{"formula": "AlSe", "sg": "P63/mmc", "case": "holes", "xc": "HSE06 with spin–orbit coupling", "absolute Seebeck coefficient S(T = 900 K) at doping level N = 1e+18 cm⁻³ [μV K⁻¹]": 628, "absolute Seebeck coefficient S(T = 900 K) at doping level N = 1e+19 cm⁻³ [μV K⁻¹]": 429, "absolute Seebeck coefficient S(T = 900 K) at doping level N = 1e+20 cm⁻³ [μV K⁻¹]": 232}
{"formula": "InAl3Te4", "sg": "P63mc", "case": "holes", "xc": "HSE06 with spin–orbit coupling", "absolute Seebeck coefficient S(T = 900 K) at doping level N = 1e+18 cm⁻³ [μV K⁻¹]": 533, "absolute Seebeck coefficient S(T = 900 K) at doping level N = 1e+19 cm⁻³ [μV K⁻¹]": 337, "absolute Seebeck coefficient S(T = 900 K) at doping level N = 1e+20 cm⁻³ [μV K⁻¹]": 155, "absolute Seebeck coefficient S(T = 900 K) at doping level N = 1e+21 cm⁻³ [μV K⁻¹]": 42}
{"formula": "orthorhombic Ba2SrO3", "sg": "No. 70", "case": "conduction-band electrons", "xc": "r²SCAN with spin–orbit coupling", "absolute Seebeck coefficient S(T = 900 K) at doping level N = 1e+18 cm⁻³ [μV K⁻¹]": -657, "absolute Seebeck coefficient S(T = 900 K) at doping level N = 1e+19 cm⁻³ [μV K⁻¹]": -458, "absolute Seebeck coefficient S(T = 900 K) at doping level N = 1e+20 cm⁻³ [μV K⁻¹]": -263, "absolute Seebeck coefficient S(T = 900 K) at doping level N = 1e+21 cm⁻³ [μV K⁻¹]": -91}
{"formula": "hexagonal BaPdO3", "sg": "No. 186", "case": "conduction-band electrons", "xc": "r²SCAN with spin–orbit coupling", "absolute Seebeck coefficient S(T = 900 K) at doping level N = 1e+18 cm⁻³ [μV K⁻¹]": -853, "absolute Seebeck coefficient S(T = 900 K) at doping level N = 1e+19 cm⁻³ [μV K⁻¹]": -655, "absolute Seebeck coefficient S(T = 900 K) at doping level N = 1e+20 cm⁻³ [μV K⁻¹]": -457, "absolute Seebeck coefficient S(T = 900 K) at doping level N = 1e+21 cm⁻³ [μV K⁻¹]": -260}
{"formula": "post-perovskite MgGeO3", "case": "conduction-band electrons", "xc": "r²SCAN with spin–orbit coupling", "absolute Seebeck coefficient S(T = 900 K) at doping level N = 1e+18 cm⁻³ [μV K⁻¹]": -490, "absolute Seebeck coefficient S(T = 900 K) at doping level N = 1e+19 cm⁻³ [μV K⁻¹]": -295, "absolute Seebeck coefficient S(T = 900 K) at doping level N = 1e+20 cm⁻³ [μV K⁻¹]": -123}
{"formula": "rhombohedral MgAl2S4", "sg": "No. 166", "case": "p-type transport", "xc": "HSE06 with spin–orbit coupling", "absolute Seebeck coefficient S(T = 900 K) at doping level N = 1e+18 cm⁻³ [μV K⁻¹]": 759, "absolute Seebeck coefficient S(T = 900 K) at doping level N = 1e+19 cm⁻³ [μV K⁻¹]": 561, "absolute Seebeck coefficient S(T = 900 K) at doping level N = 1e+20 cm⁻³ [μV K⁻¹]": 363, "absolute Seebeck coefficient S(T = 900 K) at doping level N = 1e+21 cm⁻³ [μV K⁻¹]": 166}
{"formula": "hexagonal BaHgSn", "sg": "No. 194", "case": "p-type transport", "xc": "r²SCAN with spin–orbit coupling", "remark": "The undoped crystal's own electrons and holes change the coefficient by 10 μV/K or more up to 10²⁰ per cm³ at 300 K, up to 10²⁰ at 600 K and up to 10²⁰ at 900 K, and the second set's often at heavier doping and lower temperature too. Those values, of which some even have their sign reversed, hang on the overlap, and on giving electrons and holes the same relaxation time. r2SCAN can close a real gap", "absolute Seebeck coefficient S(T = 900 K) at doping level N = 1e+18 cm⁻³ [μV K⁻¹]": -36, "absolute Seebeck coefficient S(T = 900 K) at doping level N = 1e+19 cm⁻³ [μV K⁻¹]": -34, "absolute Seebeck coefficient S(T = 900 K) at doping level N = 1e+20 cm⁻³ [μV K⁻¹]": -14, "absolute Seebeck coefficient S(T = 900 K) at doping level N = 1e+21 cm⁻³ [μV K⁻¹]": 65}
{"formula": "trigonal BaCa2MgSi2O8", "sg": "No. 147", "case": "conduction-band electrons", "xc": "HSE06 with spin–orbit coupling", "absolute Seebeck coefficient S(T = 900 K) at doping level N = 1e+18 cm⁻³ [μV K⁻¹]": -526, "absolute Seebeck coefficient S(T = 900 K) at doping level N = 1e+19 cm⁻³ [μV K⁻¹]": -330, "absolute Seebeck coefficient S(T = 900 K) at doping level N = 1e+20 cm⁻³ [μV K⁻¹]": -151}
{"formula": "chalcopyrite ZnSiP2", "case": "p-type transport", "xc": "r²SCAN with spin–orbit coupling", "absolute Seebeck coefficient S(T = 900 K) at doping level N = 1e+18 cm⁻³ [μV K⁻¹]": 698, "absolute Seebeck coefficient S(T = 900 K) at doping level N = 1e+19 cm⁻³ [μV K⁻¹]": 501, "absolute Seebeck coefficient S(T = 900 K) at doping level N = 1e+20 cm⁻³ [μV K⁻¹]": 308, "absolute Seebeck coefficient S(T = 900 K) at doping level N = 1e+21 cm⁻³ [μV K⁻¹]": 140}
{"formula": "tetragonal PbZr3O8", "sg": "No. 121", "case": "p-type transport", "xc": "r²SCAN with spin–orbit coupling", "absolute Seebeck coefficient S(T = 900 K) at doping level N = 1e+18 cm⁻³ [μV K⁻¹]": 907, "absolute Seebeck coefficient S(T = 900 K) at doping level N = 1e+19 cm⁻³ [μV K⁻¹]": 709, "absolute Seebeck coefficient S(T = 900 K) at doping level N = 1e+20 cm⁻³ [μV K⁻¹]": 511, "absolute Seebeck coefficient S(T = 900 K) at doping level N = 1e+21 cm⁻³ [μV K⁻¹]": 314}
{"formula": "Bi3GaO6", "sg": "Cmc21", "case": "holes", "xc": "r²SCAN with spin–orbit coupling", "absolute Seebeck coefficient S(T = 900 K) at doping level N = 1e+18 cm⁻³ [μV K⁻¹]": 852, "absolute Seebeck coefficient S(T = 900 K) at doping level N = 1e+19 cm⁻³ [μV K⁻¹]": 654, "absolute Seebeck coefficient S(T = 900 K) at doping level N = 1e+20 cm⁻³ [μV K⁻¹]": 456, "absolute Seebeck coefficient S(T = 900 K) at doping level N = 1e+21 cm⁻³ [μV K⁻¹]": 260}
{"formula": "monoclinic HgBeTe2", "sg": "No. 8", "case": "p-type transport", "xc": "HSE06 with spin–orbit coupling", "absolute Seebeck coefficient S(T = 900 K) at doping level N = 1e+18 cm⁻³ [μV K⁻¹]": 551, "absolute Seebeck coefficient S(T = 900 K) at doping level N = 1e+19 cm⁻³ [μV K⁻¹]": 357, "absolute Seebeck coefficient S(T = 900 K) at doping level N = 1e+20 cm⁻³ [μV K⁻¹]": 190, "absolute Seebeck coefficient S(T = 900 K) at doping level N = 1e+21 cm⁻³ [μV K⁻¹]": 77}
{"formula": "Th2Re2Si2C", "sg": "C2/m", "case": "electrons", "xc": "r²SCAN with spin–orbit coupling", "remark": "The undoped crystal's own electrons and holes change the coefficient by 10 μV/K or more up to 10²¹ per cm³ at 300 K, up to 10²¹ at 600 K and up to 10²¹ at 900 K, and the second set's often at heavier doping and lower temperature too. Those values hang on the overlap, and on giving electrons and holes the same relaxation time. r2SCAN can close a real gap. HSE06 gives these bands no gap", "absolute Seebeck coefficient S(T = 900 K) at doping level N = 1e+18 cm⁻³ [μV K⁻¹]": -7, "absolute Seebeck coefficient S(T = 900 K) at doping level N = 1e+19 cm⁻³ [μV K⁻¹]": -7, "absolute Seebeck coefficient S(T = 900 K) at doping level N = 1e+20 cm⁻³ [μV K⁻¹]": -10, "absolute Seebeck coefficient S(T = 900 K) at doping level N = 1e+21 cm⁻³ [μV K⁻¹]": -31}
{"formula": "rhombohedral ordered GeSe0.5S0.5", "sg": "No. 160", "case": "p-type transport", "xc": "HSE06 with spin–orbit coupling", "absolute Seebeck coefficient S(T = 900 K) at doping level N = 1e+18 cm⁻³ [μV K⁻¹]": 37, "absolute Seebeck coefficient S(T = 900 K) at doping level N = 1e+19 cm⁻³ [μV K⁻¹]": 339, "absolute Seebeck coefficient S(T = 900 K) at doping level N = 1e+20 cm⁻³ [μV K⁻¹]": 195, "absolute Seebeck coefficient S(T = 900 K) at doping level N = 1e+21 cm⁻³ [μV K⁻¹]": 56}
{"formula": "triclinic BaAu2SiSe3S", "sg": "No. 1", "case": "conduction-band electrons", "xc": "HSE06 with spin–orbit coupling", "absolute Seebeck coefficient S(T = 900 K) at doping level N = 1e+18 cm⁻³ [μV K⁻¹]": -497, "absolute Seebeck coefficient S(T = 900 K) at doping level N = 1e+19 cm⁻³ [μV K⁻¹]": -304, "absolute Seebeck coefficient S(T = 900 K) at doping level N = 1e+20 cm⁻³ [μV K⁻¹]": -146}
{"formula": "naldrettite (Pd2Sb)", "case": "conduction-band electrons", "xc": "HSE06 with spin–orbit coupling", "absolute Seebeck coefficient S(T = 900 K) at doping level N = 1e+18 cm⁻³ [μV K⁻¹]": 4, "absolute Seebeck coefficient S(T = 900 K) at doping level N = 1e+19 cm⁻³ [μV K⁻¹]": 4, "absolute Seebeck coefficient S(T = 900 K) at doping level N = 1e+20 cm⁻³ [μV K⁻¹]": 4, "absolute Seebeck coefficient S(T = 900 K) at doping level N = 1e+21 cm⁻³ [μV K⁻¹]": 2}